crystal & symmetry & method & result \\
\hline
CsNa2NbO4 & I-42m & r2SCAN meta-GGA & unit cell volume (16 atoms) 286.6 Å³ \\
YScFe4 & F-43m & DFT (PBE) & unit cell volume (24 atoms) 360.0 Å³; volume per atom 15.00 Å³ \\
Rb2U2O7 & P21/c & r2SCAN meta-GGA & unit cell volume (22 atoms) 393.1 Å³; volume per atom 17.87 Å³ \\
tetragonal CdPbAs2 & I-42d, No. 122 & SG4 & unit cell volume 470.7 Å³; number of formula units Z 4 \\
orthorhombic Pb2MoO4F2 & Aea2, No. 41 & r2SCAN+rVV10 & unit cell volume 523.4 Å³; number of atoms in the cell 36; volume per atom 14.54 Å³ \\
orthorhombic LiNiAsO4 & Imma, No. 74 & r2SCAN+U & unit cell volume (Z = 4) 269.9 Å³ \\
orthorhombic HgSe (mercury selenide) & Pmmn, No. 59 & DFT-LDA & unit cell volume 374.5 Å³; number of formula units Z 6 \\
orthorhombic MgZr5ScSn & Amm2, No. 38 & r2SCAN meta-GGA & unit cell volume 359.7 Å³; number of formula units Z 2; volume per atom 22.48 Å³ \\
MoPt2-type CrNi2 & Immm & r2SCAN-L & unit cell volume (6 atoms) 64.30 Å³ \\
trigonal cesium nonachlorodibismuthate & - & MACE-MPA-0+D3(BJ) (machine-learned potential) & unit cell volume 482.8 Å³; number of atoms in the cell 14 \\
hexagonal ordered HgS0.5Te0.5 & P63mc, No. 186 & PET-OMat-S (machine-learned potential) & unit cell volume 255.3 Å³; number of atoms in the cell 8 \\
cubic La6Mg23S & Fm-3m, No. 225 & r2SCAN meta-GGA & unit cell volume 3108 Å³; number of atoms in the cell 120 \\
diamond (carbon) & - & vdW-DF2 & unit cell volume (8 atoms) 48.80 Å³; volume per atom 6.100 Å³ \\
orthorhombic MnGa2PuO8 & Cmmm, No. 65 & r2SCAN meta-GGA & unit cell volume (Z = 2) 258.0 Å³ \\
In2Te2S & Cc & r2SCAN+rVV10 & unit cell volume (Z = 4) 646.0 Å³ \\
HfZnNi & I4mm & optPBE-vdW & unit cell volume (Z = 2) 93.31 Å³ \\
monoclinic RbTlSe5 & Cm, No. 8 & r2SCAN+rVV10 & unit cell volume 404.7 Å³; number of formula units Z 2; volume per atom 28.91 Å³ \\
Y5ScAsS5 & P1 & r2SCAN+SOC & unit cell volume (12 atoms) 253.8 Å³ \\
PdTe2 & P-3m1 & DFT-LDA & unit cell volume (Z = 1) 70.14 Å³ \\
triclinic Fe4Pt3Co & P-1, No. 2 & DFT (PBEsol) & unit cell volume 102.4 Å³; number of formula units Z 1 \\
tetragonal K3OsS4 & I4/mmm, No. 139 & r2SCAN meta-GGA & unit cell volume (16 atoms) 426.8 Å³; volume per atom 26.68 Å³ \\
MgScCu3Ag & R3m & DFT (PBEsol) & unit cell volume (hexagonal axes) 273.9 Å³; number of formula units Z 3; volume per atom 15.22 Å³ \\
triclinic BaCuO4 & P-1, No. 2 & LC-ωPBE & unit cell volume (12 atoms) 169.5 Å³; volume per atom 14.12 Å³ \\
CsCl-type TiFe & - & optB86b-vdW & unit cell volume 25.16 Å³; number of formula units Z 1 \\